Computed values

r²SCAN+rVV10 run on Rb₂TiP₂ (space group Ibam), at a temperature of 300 K finished: v_median of heat carriers along the axis of smallest κ = 1.4 km s⁻¹, median τph (heat carriers, lowest-κ direction) = 6.8 ps